| formula | symmetry | functional | remark | result |
|---|---|---|---|---|
| Gd6NiTe2 | P-62m | r2SCAN+rVV10 | - | phonon cutoff frequency 169 cm^-1; phonon band center 95 cm^-1; first-moment Debye temperature 183 K; largest gap in the phonon spectrum 6 cm^-1; zero-point energy 17.7 meV atom⁻¹; isochoric specific heat capacity (298 K) 0.175 J g⁻¹ K⁻¹ |
| Tb3ReO7 | Amm2 | r2SCAN | - | phonon cutoff frequency 812 cm^-1; phonon band center 325 cm^-1; first-moment Debye temperature 623 K; largest gap in the phonon spectrum 26 cm^-1; zero-point energy 60.4 meV atom⁻¹; isochoric specific heat capacity (298 K) 0.281 J g⁻¹ K⁻¹ |
| ordered NbTe<sub>0.5</sub>S<sub>1.5</sub> | Pm, monoclinic | r2SCAN+rVV10 | may be too low, without LO-TO splitting | phonon cutoff frequency 373 cm^-1 |
| SrAg2GeSe2S2 | C2 | r2SCAN | - | phonon cutoff frequency 401 cm^-1; maximum ω<sub>LO</sub>(Γ) 401 cm^-1; phonon band center 144 cm^-1; first-moment Debye temperature 277 K; largest gap in the phonon spectrum 72 cm^-1; zero-point energy 26.8 meV atom⁻¹ |
| Sr2Mn2SnO8 | C2/m | r2SCAN+U | - | phonon cutoff frequency 679 cm^-1; maximum ω<sub>LO</sub>(Γ) 674 cm^-1; phonon band center 362 cm^-1; first-moment Debye temperature 695 K; largest gap in the phonon spectrum 0 cm^-1; zero-point energy 67.4 meV atom⁻¹ |
| ordered In<sub>0.5</sub>Al<sub>0.5</sub>Te | I4/mcm, tetragonal | r2SCAN+rVV10 | has imaginary modes; may be too low, without LO-TO splitting | phonon cutoff frequency 347 cm^-1 |
| barium iron zirconium oxide (Ba<sub>3</sub>Fe<sub>2</sub>ZrO<sub>9</sub>) | P-3m1, trigonal | r2SCAN+U | has imaginary modes; may be too low, without LO-TO splitting | phonon cutoff frequency 725 cm^-1 |
| CeHf7O16 | P1 | r2SCAN | - | phonon cutoff frequency 768 cm^-1; maximum ω<sub>LO</sub>(Γ) 768 cm^-1; phonon band center 355 cm^-1; first-moment Debye temperature 682 K; largest gap in the phonon spectrum 0 cm^-1; zero-point energy 66.1 meV atom⁻¹ |